Calculated properties

PBEsol+DMFT at 600 K predicts that MnNbOF5·4H2O (P21) (double counting: following, kelvin: 600) has a magnetic ions' share of the states at the poorer edge of the gap by DMFT, taken as 0 if there is no gap or a wide band sets it of 0.00 %. PBEsol+DMFT at 600 K with a fixed double counting predicts that Fe3Al2Ge (P63/mmc) has a magnetic ions' share of the states at the poorer edge of the gap by DMFT, taken as 0 if there is no gap or a wide band sets it of 0.00 % and a mean lasting moment of the Fe atoms by DMFT of 1.22 μB. r2SCAN+DMFT at 600 K with U = 6.9 eV and a fixed double counting predicts that orthorhombic Y3Co13Al2 (Cmmm, no. 65) (u: 6.9, double counting: fixed, bands: r2scan, kelvin: 600) has a magnetic ions' share of the states at the poorer edge of the gap by DMFT, taken as 0 if there is no gap or a wide band sets it of 0.00 %. r2SCAN+DMFT at 600 K with a fixed double counting predicts that rhombohedral Mo3S4 (R-3, no. 148) has a magnetic ions' share of the states at the poorer edge of the gap by DMFT, taken as 0 if there is no gap or a wide band sets it of 0.00 %.